First-principles data

formula, symmetry, method, result
BaPbTi₂O₆, "P3m1, No. 156", r2SCANh, conventional cell volume 389.4 Å³; number of atoms in the cell 30
Cs₃ScICl₅, "C2/c, No. 15", r2SCAN+rVV10, unit-cell volume 2789 Å³; number of atoms in the cell 80
Tb₅Ni₂In, "I4/mcm, No. 140", BEEF-vdW, conventional cell volume 805.1 Å³; number of atoms in the cell 32
CaMg₂Rh, "Cmcm, No. 63", r2SCAN, unit-cell volume (Z = 4) 355.2 Å³
HfZr₅N₆, "C2/m, No. 12", PBE, unit-cell volume 287.9 Å³; number of atoms in the cell 24
sulvanite Cu₃NbSe₄, -, r2SCAN+rVV10, unit-cell volume (Z = 1) 176.7 Å³
Rb₂Si₄O₉, "P6₃/m, No. 176", r2SCAN, unit cell volume 376.2 Å³; number of formula units Z 2
MnGeS₃, "P1̄, No. 2", r2SCAN+rVV10, unit cell volume 215.3 Å³; number of formula units Z 2